According to PBEsol+DMFT, MnB₄ (Pnnm) (+3% (100) biaxial strain) has an electronic specific-heat coefficient γ of 13.615 mJ/(mol K²).
At the r²SCAN level, Sc₃Pd₄Zn₂ (C2/m) shows an energy above the hull (EAH) of 34 meV atom⁻¹, an energy of cohesion of 4.27 eV per atom, a density of states at the Fermi energy of 0.46 per eV per atom, a bare linear specific-heat coefficient γb of 9.81 mJ/(mol K²) and a volumetric mass density of 7.58 g/cc.
According to r²SCAN, Ca5V3O13 (P63/m) has an isochoric heat capacity CV at T = 50 K of 69 J/(mol K), an isochoric heat capacity CV at T = 100 K of 187 J/(mol K), an isochoric heat capacity CV at T = 200 K of 330 J/(mol K), an isochoric heat capacity CV at T = 298 K of 399 J/(mol K), an isochoric heat capacity CV at T = 600 K of 481 J/(mol K) and an isochoric heat capacity CV at T = 1000 K of 506 J/(mol K).
According to r²SCAN, Ho₅Ni₂Bi (I4/mcm) (remark: 4f levels left out) has an energy above the hull (EAH) of 17 meV atom⁻¹, a density of states at the Fermi energy of 0.79 per eV per atom, a bare linear specific-heat coefficient γb of 14.96 mJ/(mol K²), a volumetric mass density of 9.88 g/cc and a spin-orbit-corrected formation energy per atom of -0.508 eV per atom.
At the r²SCAN level, VMo₂Si (Ama2) shows an energy above the hull (EAH) of 0.0 meV atom⁻¹, an energy of cohesion of 5.61 eV per atom, a density of states at the Fermi energy of 0.46 per eV per atom, a bare linear specific-heat coefficient γb of 4.32 mJ/(mol K²) and a volumetric mass density of 8.07 g/cc.
According to r²SCAN, TlAg₂PbF₈ (P2/m) has an energy above the hull (EAH) of 33 meV atom⁻¹, an energy of cohesion of 3.30 eV per atom, a density of states at the Fermi energy of 0.28 per eV per atom, a bare linear specific-heat coefficient γb of 7.9 mJ/(mol K²), a volumetric mass density of 7.35 g/cc and a spin-orbit-corrected formation energy per atom of -1.787 eV per atom.
At the r²SCAN level, CrFe₃B₂ (Fmm2) shows an energy above the hull (EAH) of 95 meV atom⁻¹, an energy of cohesion of 5.15 eV per atom, a density of states at the Fermi energy of 0.56 per eV per atom, a bare linear specific-heat coefficient γb of 7.92 mJ/(mol K²) and a volumetric mass density of 7.27 g/cc.
According to GGA-PBEsol, cubic CsCdCl₃ has a lowest optical phonon frequency at Γ (imaginary shown as negative) of 47.70 cm⁻¹, a directionally averaged linear coefficient of thermal expansion (CTE) at room temperature of 22.01 ppm/K, a Gruneisen gamma at room temperature of 1.650, a Cp (300 K) of 125.15 J/(mol K) and a S(298.15 K) of 236.95 J/(mol K).